With r2SCAN, we obtain for BaBr$_{6}$LaNa (P3) a shear modulus (Hill average) of 13.80 GPa, a Young's modulus (Hill average) of 35.95 GPa, an elastic constant C11 of 45.17 GPa, an elastic constant C12 of 20.06 GPa and an elastic constant C13 of 25.03 GPa.
With MACE-MPA-0 (machine-learned potential), we obtain for CrNa$_{2}$Te$_{4}$Ti (P2/m) a shear modulus (Hill average) of 16.42 GPa, a Young's modulus (Hill average) of 42.07 GPa, a Poisson's ratio (Hill average) of 0.281, a longitudinal speed of sound in a polycrystal of 3.278 km/s, a transverse speed of sound in a polycrystal of 1.809 km/s and an elastic Debye temperature of 199.7 K.
With EAM (force field), we obtain for MoWAg2CuAl3 (P4mm) ((1+1) SL) a shear modulus (Hill average) of 33.11 GPa, a Young's modulus (Hill average) of 89.05 GPa, an elastic constant C11 of 120.1 GPa, an elastic constant C12 of 91.56 GPa, an elastic constant C13 of 80.54 GPa and an elastic constant C33 of 116.6 GPa.
Calculations on Zr3TeSe2 (R32) with r2SCAN yield a shear modulus (Hill average) of 69.07 GPa, a Young's modulus (Hill average) of 172.4 GPa, an energy of mixing from ZrTe and ZrSe in the P-6m2 structure of 48.34 meV/atom, a Poisson's ratio (Hill average) of 0.248, a longitudinal speed of sound in a polycrystal of 5.361 km/s and a transverse speed of sound in a polycrystal of 3.103 km/s.
With rVV10, we obtain for Kr (Fm-3m) (at 4 GPa) a shear modulus (Hill average) of 10.35 GPa, a Young's modulus (Hill average) of 27.52 GPa, an elastic constant C11 of 34.11 GPa, an elastic constant C12 of 23.36 GPa and an elastic constant C44 of 16.01 GPa.
With MACE-MPA-0 (machine-learned potential), we obtain for C15 LaNi$_{2}$ a shear modulus (Hill average) of 28.63 GPa, a Young's modulus (Hill average) of 78.47 GPa, an elastic constant C11 of 129.4 GPa, an elastic constant C12 of 86.86 GPa, an elastic constant C44 of 34.95 GPa and a Poisson's ratio (Hill average) of 0.370.
Calculations on Ge$_{3}$Si$_{6}$Sn (I-4m2) with GFN1-xTB (tight binding) yield a shear modulus (Hill average) of 34.23 GPa, a Young's modulus (Hill average) of 89.49 GPa, an elastic constant C11 of 131.0 GPa, an elastic constant C12 of 41.46 GPa, an elastic constant C13 of 60.44 GPa and an elastic constant C33 of 109.4 GPa.
Calculations on CdHgMg$_{3}$SeTe$_{4}$ (Cm) with PET-OMAD-S (machine-learned potential) yield a shear modulus (Hill average) of 11.23 GPa, a Young's modulus (Hill average) of 30.65 GPa, a highest zone-centre vibration of the computed cell of 273.9 cm⁻¹, an energy of mixing from Cd4HgSeTe4 and Mg4HgSeTe4 in the Imm2 structure of -2.345 meV/atom, a Poisson's ratio (Hill average) of 0.364 and a longitudinal speed of sound in a polycrystal of 3.243 km/s.
With MACE-MPA-0 (machine-learned potential), we obtain for Br$_{2}$Cl$_{2}$MgRb$_{2}$ (I4/mmm) a shear modulus (Hill average) of 8.71 GPa, a Young's modulus (Hill average) of 22.52 GPa, an elastic constant C11 of 35.20 GPa, an elastic constant C12 of 12.13 GPa, an elastic constant C13 of 10.17 GPa and an elastic constant C33 of 28.79 GPa.
With MACE-MPA-0 (machine-learned potential), we obtain for InW$_{3}$ (Pm-3n) a shear modulus (Hill average) of 84.52 GPa, a Young's modulus (Hill average) of 228.7 GPa, an elastic constant C11 of 460.4 GPa, an elastic constant C12 of 159.2 GPa, an elastic constant C44 of 56.24 GPa and a Poisson's ratio (Hill average) of 0.353.
With EAM (force field), we obtain for Co$_{2}$NiPt (I4/mmm) a shear modulus (Hill average) of 57.87 GPa, a Young's modulus (Hill average) of 158.1 GPa, an elastic constant C11 of 232.4 GPa, an elastic constant C12 of 174.5 GPa, an elastic constant C13 of 177.5 GPa and an elastic constant C33 of 242.0 GPa.
Calculations on TlZrS2Cl (P21/m) with PBEsol yield a shear modulus (Hill average) of 12.16 GPa, a Young's modulus (Hill average) of 32.06 GPa, a highest zone-centre vibration of the computed cell of 321.0 cm⁻¹, a Poisson's ratio (Hill average) of 0.318, a longitudinal speed of sound in a polycrystal of 2.989 km/s and a transverse speed of sound in a polycrystal of 1.543 km/s.